Simulation summary

LuAuOS [No. 67]
functional: DFT-HSE06
cell volume V (16 atoms): 275.4 Å³
volume per atom: 17.21 Å³

InWO [No. 147]
functional: DFT-r2SCAN
cell volume V: 1198 Å³
number of atoms in the cell: 72
volume per atom: 16.64 Å³

Si₂H₆Zn [No. 14]
functional: rVV10
cell volume V (Z = 2): 236.9 Å³

Cu₂CaSiSSe₃ [No. 8]
functional: DFT-r2SCAN
cell volume V: 352.7 Å³
number of atoms in the cell: 16

CaCu₂As₂ [No. 139]
functional: DFT-r2SCAN
cell volume V (10 atoms): 178.2 Å³

KNaCu₂Se₂ [No. 164]
functional: PET-OMAD-S+D3(BJ) (machine-learned potential)
cell volume V (6 atoms): 119.7 Å³

Sr₂AlHO₃ [No. 107]
functional: DFT-r2SCAN
cell volume V (Z = 2): 181.0 Å³

MgWN₂ [No. 194]
functional: DFT-r2SCAN
cell volume V (Z = 2): 77.63 Å³

V2AlO4 [Imma]
functional: SevenNet-0 (machine-learned potential)
cell volume V: 303.8 Å³
number of atoms in the cell: 28

R-Nb₂O₅
functional: PBE+D3(BJ)
cell volume V: 196.4 Å³
number of atoms in the cell: 14

SnCl2 [C2/m]
functional: DFT (LDA)
cell volume V (18 atoms): 450.4 Å³

Hf₂TcIr [No. 123]
functional: DFT-r2SCAN
cell volume V: 68.88 Å³
number of atoms in the cell: 4

MnCo3P4O16 [Pm]
functional: PBE+U
cell volume V: 281.3 Å³
number of atoms in the cell: 24

MgTi2VN4 [R-3m]
functional: DFT-PBEsol
cell volume V (hexagonal axes, 24 atoms): 221.5 Å³

Co₄N [No. 221]
functional: DFT-PBEsol
cell volume V: 49.40 Å³
number of atoms in the cell: 5

Si₈C₇Ge [No. 6]
functional: DFT-PBE
cell volume V: 185.8 Å³
number of atoms in the cell: 16

BaPdO₂ [No. 123]
functional: MACE-MPA-0 (machine-learned potential)
cell volume V: 66.95 Å³
number of atoms in the cell: 4
volume per atom: 16.74 Å³

AlBPN [No. 160]
functional: r²SCAN+rVV10
cell volume V (hexagonal axes, 12 atoms): 137.4 Å³

Hf2Zr2SnS10 [C2/m]
functional: PET-OMat-S+D3(BJ) (machine-learned potential)
cell volume V (Z = 2): 657.3 Å³

LaFeNi₈Cu₄ [No. 140]
functional: DFT-r2SCAN
cell volume V: 717.9 Å³
number of atoms in the cell: 56

MgSc₂O₄ [No. 227]
functional: DFT-r2SCAN
cell volume V: 667.5 Å³
number of formula units Z: 8
volume per atom: 11.92 Å³

ScNbSi [No. 129]
functional: HSE03
cell volume V: 111.0 Å³
number of atoms in the cell: 6

YAuF₆ [No. 130]
functional: r²SCAN+rVV10
cell volume V: 419.2 Å³
number of atoms in the cell: 32

AgIn₄AlSe₈ [No. 111]
functional: DFT-r2SCAN
cell volume V (14 atoms): 398.8 Å³
volume per atom: 28.48 Å³